Crystal, Space group, Case, Theory, Result, observed
CaIr4Bi12, Im-3, -, r²SCAN+rVV10, C11 170 GPa; C12 46.1 GPa; C44 29.6 GPa, -
CaGaSi, "Pmmm, orthorhombic", at the lattice parameters of SrGaSi, DFT (r2SCAN), density of states within about 0.2 eV of the Fermi energy 0.344 states/eV per atom; unscreened plasma energy averaged over polarisation directions 4.019 eV; (ρλ)_avg over directions 20.76 10⁻¹⁶ Ω m², -
rock-salt CaO, -, "(100) slab, against: CdTe", r²SCAN+rVV10, surface ionization energy (IE) calculated with a semilocal XC functional 4.42 eV; surface EA (semi-local DFT) 0.26 eV, CaO (Fm-3m): surface electron affinity 0.8 eV (approximate)
Bi2Si3O9, "P63/m, hexagonal", "tungsten substitutional on silicon (W_Si), 1 out of 6", OFR2, net spin magnetization integrated over the cell 1.999 μB; maximum site-projected spin moment 1.441 μB, -